spinel CdS4Y2 | r2SCANh | calculated least direct gap: 2.17 eV | calculated band gap with spin-orbit coupling: 2.14 eV | density: 3.91 g/cm³ | energy above competing phases: -3 meV/atom; vs experimental value: density = 3.94 g/cm³ (spinel, calculated from X-ray cell)
Na9FeMo6O24 (R-3) | hybrid DFT (HSE06) | calculated least direct gap: 4.30 eV